formula; symmetry; case; method; result
Tl2AsBi; I-42d; +2.4% isotropic strain within the (110) plane; DFT (PBEsol); "density of states within about 0.2 eV of the Fermi level 0.190 states/eV per atom; energy relative to the unstrained cell 7.132 meV/atom; mean in-plane stress, positive in tension 1.371 GPa"
PtAu2InBi intermetallic; P3m1; -; HSE06 hybrid DFT; density of states within about 0.2 eV of the Fermi level 0.297 states/eV per atom
TiIrAgAl6 intermetallic; P4mm; using the TiIrCuAl6 cell parameters; WC; density of states within about 0.2 eV of the Fermi level 0.387 states/eV per atom
CoAl5 intermetallic; P4/mmm; using the AgAl5 cell parameters; r2SCAN meta-GGA; "density of states within about 0.2 eV of the Fermi level 0.426 states/eV per atom; shear modulus (Hill average) 31.22 GPa; Young's modulus (Hill average) 80.57 GPa; elastic constant C11 165.0 GPa; elastic constant C12 27.01 GPa; elastic constant C13 22.16 GPa"
ordered SrHg2Al0.5In0.5Si; C2; -; HSE06 hybrid DFT; density of states within about 0.2 eV of the Fermi level 0.199 states/eV per atom
PbSi3C2Ge2; P-4m2; -; DFT-LDA; density of states within about 0.2 eV of the Fermi level 0.171 states/eV per atom
MnAgCuAl intermetallic; F-43m; -; DFT-LDA; "density of states within about 0.2 eV of the Fermi level 0.348 states/eV per atom; mean Fermi velocity 7.447 10⁵ m/s; spin polarisation near the Fermi level -5.33 %; largest spin moment on one atom 3.327 μB; magnetocrystalline anisotropy (positive for an easy axis) 0.000 meV/atom; magnetocrystalline anisotropy per volume (positive for an easy axis) 0.000 MJ/m³"
Pt5SnSb; P4/mmm; at 12 GPa; r2SCAN meta-GGA; density of states within about 0.2 eV of the Fermi level 0.378 states/eV per atom